{"formula": "monoclinic CaGeO5Ti", "sg": "C2/c, monoclinic", "xc": "HSE06+D3", "unit-cell volume (32 atoms) [Å³]": 376.6, "volume per atom [Å³]": 11.77}
{"formula": "monoclinic Br4Cl2CsSbZn", "sg": "C2, monoclinic", "xc": "r2SCAN+D3(BJ)", "cell volume V (18 atoms) [Å³]": 646.4, "volume per atom [Å³]": 35.91}